Crystal	Symmetry	Case	Method	Remark	Result
Mg2CdHgS3Se	Pm	-	HSE06	-	calculated smallest direct gap 2.091 eV
monoclinic strontium zirconium bismuth oxide (SrZrBi2O8)	C2/m, monoclinic	-	BLYP	-	volume 15.6 Å³ per atom
trigonal CoNi4Ru2Al4 intermetallic	P3m1, trigonal	-	PET-OMat-S (machine-learned potential)	-	lowest optical phonon at the zone centre (negative if imaginary) 73.44 cm⁻¹
orthorhombic titanium copper germanide (TiCuGe)	Pnma, orthorhombic	-	r2SCAN	-	mean Bader basin volume (Ti) 11.0 Å³; mean Bader basin volume (Cu) 13.4 Å³; mean Bader basin volume (Ge) 18.7 Å³
trigonal ScCrPoO6	P-31c, trigonal	-	r2SCAN shifted to the HSE06 gap	-	calculated onset above band gap 0.04 eV; onset of direct absorption at 10 per μm 1.96 eV; direct absorption at 589 nm 29 per μm; efficiency of an ideal solar cell 0.5 μm thick by direct absorption 28.0 %
AgBi	Cmcm	-	r2SCAN	-	volume 24.5 Å³ per atom
tetragonal strontium platinum oxide (SrPt2O4)	I4_1/a, tetragonal	-	r2SCAN	-	states at the Fermi level per eV per atom of its element (Sr 4d) 0.041; states at the Fermi level per eV per atom of its element (Pt 5d) 0.87; states at the Fermi level per eV per atom of its element (O 2p) 0.37
rhombohedral Ba2SrPt9 intermetallic	R-3m, rhombohedral	-	r2SCAN	-	states at the Fermi level 0.58 per eV per atom
monoclinic AsP5	Cm, monoclinic	-	r2SCAN+rVV10	-	elastic constant (C11) 42.2 GPa; elastic constant (C12) 8.2 GPa; elastic constant (C13) 2.9 GPa; elastic constant (C22) 182 GPa; elastic constant (C23) 34.2 GPa; elastic constant (C33) 54.8 GPa
Ba4CaMn2MoO12	R3m	-	r2SCAN+U	-	distance to the next valence band of its spin 0.01 eV
orthorhombic MgAu6Zn5 intermetallic	Immm, orthorhombic	-	r2SCAN	-	plasma frequency 8.22 eV; rms Fermi velocity 13.4 ×10⁵ m/s; resistivity times mean free path 10.0 ×10⁻¹⁶ Ω m²; lowest plasma frequency 7.80 eV; highest plasma frequency 8.48 eV; resistivity times mean free path along best axis 9.41 ×10⁻¹⁶ Ω m²
amorphous Hf88La12 oxide	-	-	r2SCAN+rVV10	a learned potential made the glass; this method failed its lab check; its conductivities tend to be low	Allen-Feldman thermal conductivity (100 K) 0.410 W/(m K); Allen-Feldman thermal conductivity (150 K) 0.561 W/(m K); Allen-Feldman thermal conductivity (200 K) 0.675 W/(m K); Allen-Feldman thermal conductivity (250 K) 0.757 W/(m K); Allen-Feldman thermal conductivity (400 K) 0.889 W/(m K); Allen-Feldman thermal conductivity (500 K) 0.929 W/(m K)
orthorhombic Ga6As5Sb	Pmm2, orthorhombic	-	r2SCAN	-	mean electron effective mass 0.04 electron masses
hexagonal Y3HgCd3Ga2 intermetallic	P-62m, hexagonal	-	r2SCAN	-	states at the Fermi level 0.32 per eV per atom
monoclinic lithium gold phosphide (LiAuP2)	Cc, monoclinic	Li_P^{0} center (5-fold site), supercell size: 32 atoms	PBEsol	-	mean outward shift of the defect site's first shell of neighbours -0.131 Å; largest shift of a host atom 0.757 Å
tetragonal CaRhIrGa2 intermetallic	P4/nmm, tetragonal	-	r2SCAN	-	permittivity at 633 nm (ε1) -6.9; permittivity at 633 nm (ε2) 24